Simulation summary

formula  space group  case  experiment  method  γel [mJ/(mol K²)]
V7InN2  P4/mmm  -  -  PBEsol+DMFT  35.34
C15 NbCo2  -  -  Sommerfeld coefficient 18.9 mJ/(mol K²) (MgCu2 type)  PBEsol+DMFT  14.562
Cu10CoNi  I4/mmm  -  -  PBEsol+DMFT  89.48
(101)-oriented TiZn surface  P4/mmm  4.5 Å film  -  PBEsol+DMFT  11.648
YCo2SiSb  I4mm  -  -  PBEsol+DMFT  22.640
CrPt  Pmma  -3% biaxial strain in the (001) plane, other dimensions held  -  PBEsol+DMFT  12.432
MgLa2CoC  P4/mmm  at 8 GPa  -  PBEsol+DMFT  9.375
D019 Fe3Ga  P63/mmc  +0.8% uniaxial strain along [0001]  -  PBEsol+DMFT  82.20